DFT results

| crystal | space group | case | functional | remark | result |
|---|---|---|---|---|---|
| BaNi(SO₄)₂ | C2/m | - | r2SCAN+U | - | rigidity modulus 31.9 GPa; E 80.6 GPa; lateral contraction ratio ν 0.27; mass per unit volume 3.93 g/cc; bulk modulus of elasticity 48.2 GPa; elastic anisotropy index Aᵁ 0.97 |
| CePaN2 | R-3m | - | r²SCAN | - | bare Drude plasma energy 3.16 eV; energy of the lowest plasmon mode 12.48 eV; negative of the ratio of the real to the imaginary part of the permittivity at 633 nm 0.11; percentage of solar radiation absorbed by an opaque slab 53 %; luminous transmittance of a 10 nm thick film 56 %; mean interband ε″ (800–2500 nm) 25 |
| 2H-MoS₂ | P6₃/mmc | I atom occupying a S lattice site | DD-RSH-CAM | - | zero-phonon line (ZPL) for hole capture at q = 0 0.95 eV; relaxation energy for hole capture in charge state 0 0.11 eV; avg. phonon energy (h⁺ capture at q = 0) 32 meV; lower bound on the HR factor for hole capture at charge 0 3.4; classical nonradiative hole-trapping barrier (defect charge 0 before capture) 1.64 eV; PL peak position for radiative hole capture by the 0 charge state 0.84 eV |
| KNiBr₃ | P6₃/mmc | - | r2SCAN+U+rVV10 | - | E above hull 19 meV per atom; mass per unit volume 4.06 g/cc |
| AgCu3V4O12 | Im-3 | - | r²SCAN | In frozen waves, with the same functional and other k-points, the mode nearest to the one at 7 cm⁻¹ lies at 12i, so that frequency is doubtful | K0 241 GPa |
| Sr₂CaTi₃O₉ | Fmm2 | - | r²SCAN | - | average net Bader charge per Sr atom 1.62 e; average net Bader charge per Ca atom 1.63 e; average net Bader charge per Ti atom 2.34 e; average net Bader charge per O atom -1.32 e |
| In₂SeS₅ | P1 | - | optB86b-vdW | - | effective mass of electrons 0.41 m_0 |
| Rb₂Si₂O₅ | C2/c | - | HSE06 | - | computed smallest direct gap 5.78 eV; computed band gap with SOC 5.78 eV |
| CdAs₂ | I4₁22 | under uniaxial strain of -2.25% in the [110] direction, other dimensions fixed | PET-OMat-S (machine-learned potential) | - | frequency of the lowest Γ-point optical mode (negative values denote imaginary frequencies) 44.97 cm⁻¹ |
| NaTaCl₆ | P2₁/c | - | r2SCAN+rVV10 | - | occupation n_5d per Ta atom 3.2; occupation n_3p per Cl atom 5.4; chlorine 3p band centre (filled states only, valence band top at zero) -1.54 eV |
| Au₃SnSb₂ | I4/mmm | - | r²SCAN | - | reflectivity for light of wavelength 450 nm 82 %; reflectivity for light of wavelength 550 nm 82 %; reflectivity for light of wavelength 633 nm 82 %; reflectivity for light of wavelength 650 nm 82 % |
| 1T-ZrTe2 | P-3m1 | electrons | HSE06+SOC | - | maximum S²σ/τ at room temperature 6.9 ×10¹⁰ W/(m K² s); maximum S²σ/τ at 600 K 20 ×10¹⁰ W/(m K² s); maximum S²σ/τ at 900 K 34 ×10¹⁰ W/(m K² s) |